Computed values

Within r²SCAN with HSE06 band edges, Zr substituting for Ge in zinc-blende Ge$_{0.5}$Si$_{0.5}$ (at the chemical potential limit most favorable to the defect) is found to have a formation energy with Fermi level at valence band top (charge +2) of 4.50 eV, a formation energy with Fermi level at valence band top (charge 0) of 4.00 eV, a formation energy with Fermi level at valence band top (charge -1) of 5.49 eV, a formation energy with Fermi level at valence band top (charge -2) of 6.69 eV and a formation energy with Fermi level at valence band top (charge -3) of 8.08 eV.
Within r²SCAN + spin-orbit coupling, orthorhombic tantalum nickel boride TaNiB$_{2}$ in #62 (remark: The undoped crystal's own electrons and holes change the coefficient by 10 μV/K or more up to 10²¹ per cm³ at 300 K, up to 10²¹ at 600 K and up to 10²¹ at 900 K, and the second set's often at heavier doping and lower temperature too. Those values hang on the overlap, and on giving electrons and holes the same relaxation time. r2SCAN can close a real gap. HSE06 gives these bands no gap) is found to have a undoped Seebeck coefficient (300 K) of 1 μV/K, a undoped Seebeck coefficient (600 K) of 2 μV/K and a undoped Seebeck coefficient (900 K) of 1 μV/K.
Within BEEF-vdW, a (11-20) film of Co3Cu (about 7 Å thick ({110} on the underlying cubic axes)) is found to have a work function of 4.56 eV.
Within DFT-r2SCAN, rhombohedral strontium thulium bismuth oxide Sr$_{2}$TmBiO$_{6}$ in #148 is found to have a distance to the next valence band of 0.03 eV.
Zn3GeF8 in Cm was studied in DFT-r2SCAN (remark: elastically unstable), where its elastic constant (C46) equals 0.8 GPa.
Within r²SCAN+rVV10, a-Ge$_{16}$Se$_{75}$S$_{9}$ (at.%) (remark: a learned potential made the glass; this method failed its lab check; its conductivities tend to be low) is found to have a Allen-Feldman thermal conductivity at 300 K of 0.127 W/(m K) and a thermal diffusivity at 300 K of 0.101 mm²/s.
Within DFT-PBEsol, orthorhombic ordered In$_{0.75}$Ga$_{0.25}$As$_{0.5}$Sb$_{0.5}$ in #42 (under biaxial strain of +1.5% in the (001) plane) (remark: doubtful: the gap is so narrow that the bands may be crossed or inverted) is found to have a calculated band gap of 0.02 eV.
Within DFT-r2SCAN, orthorhombic Pt$_{2}$RhAl intermetallic in #69 is found to have an absorption of a small sphere in water (400 to 700 nm) of 11 μm²/μm³ and an absorption of a small sphere in water (700 to 1350 nm) of 4.2 μm²/μm³.
Within DFT-PBEsol, hexagonal potassium yttrium oxide KYO$_{2}$ in #194 is found to have a lowest optical phonon at the zone centre (negative if imaginary) of 53.84 cm⁻¹, a mean electronic relative permittivity of 3.632, a long-wavelength refractive index (mean over directions) of 1.906 and a birefringence (extraordinary less ordinary index) of -0.147.
Within r²SCAN+U shifted to the HSE06 gap, tetragonal cadmium iron oxide Cd$_{6}$FeO$_{8}$ in #139 is found to have a refractive index at 589 nm (across c) of 2.58 and a refractive index at 589 nm (along c) of 2.18.
Within DFT-r2SCAN, triclinic SrLaTa$_{2}$O$_{3}$N$_{3}$ in #1 is found to have an electron effective mass of 0.62 electron masses.
Within HISS, tetragonal TaPt$_{8}$ intermetallic in #139 is found to have a calculated band gap of 0.00 eV.
Within DFT-r2SCAN, tetragonal ordered Cd$_{0.2}$Zn$_{0.8}$Te$_{0.8}$S$_{0.2}$ in #82 is found to have a lowest optical phonon at the zone centre (negative if imaginary) of 58.24 cm⁻¹.
orthorhombic yttrium iron silicide Y$_{2}$Fe$_{5}$Si$_{4}$ in #69 was studied in DFT-r2SCAN, where its site moments (Y) equals -0.08 μB.
Within DFT-r2SCAN, Zr5N6 in C2/m is found to have a formation energy of -1.84 eV per atom.
Within DFT-HSE06, Li substituting for Zn in tetragonal ordered ZnSn$_{0.5}$Si$_{0.5}$As$_{2}$ in #82 (2c site (0, 0.5, 0.25)) is found to have a transition level above valence band (0/-1) of 0.02 eV and a transition level below conduction band (0/-1) of 1.34 eV.
Within DFT-r2SCAN, TlVS2 in Amm2 is found to have a shear modulus of 18 GPa and a Young's modulus of 48 GPa.
Within DFT-r2SCAN, tetragonal zirconium nickel silicide ZrNi$_{2}$Si$_{2}$ in #139 is found to have a plasma frequency of 5.37 eV, a rms Fermi velocity of 5.42 ×10⁵ m/s, a resistivity times mean free path of 9.68 ×10⁻¹⁶ Ω m², a lowest plasma frequency of 4.69 eV, a highest plasma frequency of 6.51 eV and a resistivity times mean free path along best axis of 7.22 ×10⁻¹⁶ Ω m².
Within HSE06+BSE, orthorhombic sodium sulfhydrate in #67 is found to have a binding energy of the lowest direct exciton of 1.113 eV, an energy of the lowest bright exciton of 3.374 eV and a refractive index at 589 nm with excitons of 2.008.
Within DFT-r2SCAN, tetragonal stannic selenide in #122 (uniaxially strained by -4.5% along [110]) is found to have a lowest optical phonon at the zone centre (negative if imaginary) of 41.55 cm⁻¹.
monoclinic Co$_{6}$(P$_{3}$O$_{10}$)(P$_{2}$O$_{7}$)$_{2}$ in #11 was studied in r²SCAN+U, where its density equals 3.74 g/cm³, its energy above competing phases equals 11 meV/atom and its states at Fermi level equals 0.16 per eV per atom.
Within r²SCAN with HSE06 band edges, Mn substituting for Ga in monoclinic strontium yttrium gallium oxide Sr$_{6}$Y$_{2}$Ga$_{4}$O$_{15}$ in #5 (4c site (0.01, 0.51, 0.23), most favorable growth conditions for this defect) (remark: further charges may be stable) is found to have a formation energy with Fermi level at valence band top (charge +2) of -4.04 eV, a formation energy with Fermi level at valence band top (charge +1) of -1.74 eV, a formation energy with Fermi level at valence band top (charge -1) of 4.27 eV, a formation energy with Fermi level at valence band top (charge -2) of 9.32 eV, a formation energy with Fermi level at valence band top (charge -3) of 13.39 eV and a formation energy with Fermi level at valence band top (charge -4) of 18.57 eV.
Within DFT-r2SCAN, rhombohedral RbSb(SO$_{4}$)$_{2}$ in #155 is found to have an electron mass (in the ab plane) of 8.9 m_e and an electron mass (along c) of 8.3 m_e.
trigonal Mg$_{3}$ZrCu$_{8}$ intermetallic in #156 was studied in DFT-r2SCAN, where its density equals 6.58 g/cm³, its energy above competing phases equals 4 meV/atom, its cohesive energy equals 3.64 eV/atom and its states at Fermi level equals 0.56 per eV per atom.
In$_{2}$Se$_{3}$ (10$\bar{1}$0) [P6$_{1}$]/MoTe$_{2}$ (0001) [P6$_{3}$/mmc] was studied in r²SCAN+rVV10, where its work of separation equals 0.187 J/m², its shortest distance across equals 3.57 Å and its interface dipole equals 0.291 eV.
orthorhombic Ba$_{5}$Mg$_{2}$ intermetallic in #72 was studied in DFT-r2SCAN, where its energy above hull equals 34 meV/atom, its cohesive energy equals 1.95 eV/atom and its density equals 3.38 g/cm³.
Within DFT-r2SCAN, CuInO(PO4) in Pnma (at 300 K) is found to have a frequency below which heat is carried in 100 nm grains (50%) of 66 cm-1 and a frequency below which heat is carried in 100 nm grains (90%) of 184 cm-1.
Sn on S's site in SnS2 in Fd-3m (in the growth that favours it most) was studied in r²SCAN with HSE06 band edges (remark: further charges may be stable), where its formation energy with Fermi level at valence band top (charge +4) equals -3.62 eV, its formation energy with Fermi level at valence band top (charge +3) equals -2.33 eV, its formation energy with Fermi level at valence band top (charge +2) equals -1.07 eV, its formation energy with Fermi level at valence band top (charge +1) equals 0.65 eV, its formation energy with Fermi level at valence band top (charge 0) equals 2.37 eV and its formation energy with Fermi level at valence band top (charge -1) equals 4.47 eV.
Within DFT-HSE06, the O self-interstitial in monoclinic Bi(HSeO$_{3}$)(SeO$_{3}$) in #9 (remark: further charges may be stable) is found to have a transition level above valence band (0/-2) of 2.53 eV and a transition level below conduction band (0/-2) of 2.35 eV.
Within DFT-r2SCAN, trigonal Hf$_{3}$InCN in #164 is found to have a field gradient Vzz (N) of -0.66 ×10²¹ V/m², a field gradient's asymmetry (N) of 0.00, a quadrupole coupling size (N) of 0.324 MHz and a highest NQR line (N) of 0.243 MHz.
orthorhombic Mg$_{2}$ZnAl intermetallic in #47 was studied in DFT-r2SCAN, where its formation energy equals -0.01 eV per atom.
monoclinic potassium thallium sulfide KTlS in #11 was studied in DFT-r2SCAN, where its lowest optical phonon at the zone centre (negative if imaginary) equals 45.53 cm⁻¹.